[r2SCAN meta-GGA] CoNi2Ir (Pmm2, #25): real dielectric function ε_1(633 nm) = -13, imaginary part of the dielectric function at 633 nm = 38
[r2SCAN meta-GGA] CuZnIn2 (Amm2, #38): real dielectric function ε_1(633 nm) = -34, imaginary part of the dielectric function at 633 nm = 27
[r2SCAN meta-GGA] Nb2Fe5SiB2 (P4/mbm, #127): real dielectric function ε_1(633 nm) = 19, imaginary part of the dielectric function at 633 nm = 27
[r2SCAN meta-GGA] Ni5S4 (I-42m, #121): real dielectric function ε_1(633 nm) = -5.6, imaginary part of the dielectric function at 633 nm = 9.7
[r2SCAN meta-GGA] tetragonal lanthanum dicarbide (I4/mmm, #139): real dielectric function ε_1(633 nm) = -4.4, imaginary part of the dielectric function at 633 nm = 0.81
[r2SCAN meta-GGA] NiPdGa (P4/nmm, #129): real dielectric function ε_1(633 nm) = -2.7, imaginary part of the dielectric function at 633 nm = 18
[r2SCAN+rVV10] La4GeTe2Se (P2/m, #10): real dielectric function ε_1(633 nm) = 4.5, imaginary part of the dielectric function at 633 nm = 6.1
[r2SCAN meta-GGA] BaSr3Au3 (Cmcm, #63): real dielectric function ε_1(633 nm) = -7.0, imaginary part of the dielectric function at 633 nm = 7.8
[r2SCAN meta-GGA] Sc4OsGa3 (P4/mmm, #123): real dielectric function ε_1(633 nm) = 6.8, imaginary part of the dielectric function at 633 nm = 30
[r2SCAN meta-GGA] ScGa (Cmcm): real dielectric function ε_1(633 nm) = -2.3, imaginary part of the dielectric function at 633 nm = 16
[r2SCAN meta-GGA] Pt3Cu2Au (P-3m1, #164): real dielectric function ε_1(633 nm) = -13, imaginary part of the dielectric function at 633 nm = 18
[r2SCAN meta-GGA] Fe9Co7 (Pm-3m, #221): real dielectric function ε_1(633 nm) = -0.81, imaginary part of the dielectric function at 633 nm = 19
[r2SCAN meta-GGA] Zr4IrPt (P4/mcc, #124): real dielectric function ε_1(633 nm) = -5.3, imaginary part of the dielectric function at 633 nm = 22
[r2SCAN meta-GGA] Ba2Pd4Zn3Sn (P-4m2): real dielectric function ε_1(633 nm) = -8.7, imaginary part of the dielectric function at 633 nm = 13
[r2SCAN meta-GGA] Hf6Ni7Ga16 (Fm-3m, #225): real dielectric function ε_1(633 nm) = 3.8, imaginary part of the dielectric function at 633 nm = 26
[r2SCAN meta-GGA] Ba2CaPt7Al2 (R-3m, #166): real dielectric function ε_1(633 nm) = -2.7, imaginary part of the dielectric function at 633 nm = 17